First-principles data

crystal & space group & theory & remark & result \\
\hline
AgAu$_{2}$ & I4$_{1}$/amd & DFT (r2SCAN) & - & unit cell volume 417.6 Å³; number of formula units Z 8 \\
Dy$_{5}$Ni$_{2}$In$_{4}$ & Pbam & r²SCAN+rVV10 & - & unit cell volume (22 atoms) 498.3 Å³ \\
FeTiO3 & P42/nmc & r²SCAN+U & - & unit cell volume 409.6 Å³; number of atoms in the cell 40; volume per atom 10.24 Å³ \\
Cs3Sn2Br9 & P3m1 & r²SCAN+rVV10 & - & unit cell volume (14 atoms) 502.3 Å³ \\
1T-hafnium diselenide & P-3m1 & r²SCAN+rVV10 & - & unit cell volume 75.62 Å³; number of formula units Z 1 \\
defect stannite zinc gallium selenide & - & DFT-LDA & - & unit cell volume 319.1 Å³; number of formula units Z 2; volume per atom 22.79 Å³ \\
K$_{2}$SrB$_{3}$CN$_{2}$ & C2 & r²SCAN+rVV10 & - & unit cell volume 446.2 Å³; number of atoms in the cell 18 \\
C$_{28}$H$_{30}$O$_{2}$S$_{2}$ & P-1 & HSE06+D3(BJ) & doubtful: the cell isn't fully relaxed & unit cell volume 586.8 Å³; number of atoms in the cell 62 \\
Li2AgCuF6 & R-3 & hybrid DFT (HSE06) & - & unit cell volume (hexagonal axes) 378.9 Å³; number of formula units Z 3; volume per atom 12.63 Å³ \\
Sc$_{4}$NiZnAlGa & R3m & DFT (PBEsol) & - & unit cell volume (hexagonal axes, Z = 3) 423.9 Å³ \\
La2Ag2Cu & C2/m & hybrid DFT (HSE06) & - & unit cell volume (Z = 4) 509.8 Å³ \\
In$_{3}$AlGa$_{2}$N$_{6}$ & P31m & PET-OMat-S (machine-learned potential) & - & unit cell volume (Z = 1) 164.2 Å³ \\
cubic AuNTi$_{3}$ & Pm$\bar{3}$m & DFT (PBEsol) & - & unit cell volume (5 atoms) 68.30 Å³ \\
Tl2CaHfS4 & C2/c & r²SCAN+rVV10 & - & unit cell volume 781.4 Å³; number of atoms in the cell 32 \\
Cu$_{3}$Co$_{4}$Ni$_{5}$ & Pmm2 & PET-OMat-S (machine-learned potential) & - & unit cell volume 132.7 Å³; number of atoms in the cell 12 \\
BaScPuO6 & P-31c & r²SCAN+U & - & unit cell volume 299.0 Å³; number of atoms in the cell 18 \\
MoNi$_{4}$P & Pm & DFT (r2SCAN) & - & unit cell volume 273.6 Å³; number of atoms in the cell 24 \\
C$_{12}$H$_{14}$N$_{2}$S$_{6}$ & P-1 & r²SCAN+rVV10 & - & unit cell volume 376.4 Å³; number of formula units Z 1; volume per atom 11.07 Å³ \\
NaAu5Zn & I-4m2 & MACE-MPA-0 (machine-learned potential) & - & unit cell volume (Z = 2) 268.2 Å³ \\
C$_{10}$H$_{10}$Cl$_{4}$N$_{2}$Pt & C2/m & HSE06+D3(BJ) & - & unit cell volume 620.2 Å³; number of atoms in the cell 54; volume per atom 11.49 Å³ \\
Nb$_{2}$AuC & P6$_{3}$/mmc & TPSS & - & unit cell volume 120.8 Å³; number of formula units Z 2 \\
ReO3-type aluminum fluoride & - & PET-MAD-S 1.6 (machine-learned potential) & - & unit cell volume 46.61 Å³; number of atoms in the cell 4 \\
HoHf$_{3}$TaC$_{5}$ & R3m & DFT (r2SCAN) & - & unit cell volume (hexagonal axes) 381.6 Å³; number of formula units Z 3; volume per atom 12.72 Å³ \\
Sc$_{3}$Zr & Pm-3m & rev-vdW-DF2 & - & unit cell volume 93.18 Å³; number of atoms in the cell 4; volume per atom 23.30 Å³ \\